DFT results

Task: estimate the DFT-PBEsol result for Zr4LiC2Bi (No. 187).
Answer: cell volume V (Z = 1) 148.1 Å³